Calculated properties

- ordered Sn$_{0.5}$Ge$_{0.5}$ in P6$_3$/mmc: PBE+D3(BJ) (remark: doubtful: it includes the strain energy of another functional's geometry) energy relative to the I$\bar{4}$m2 phase 48.05 meV/atom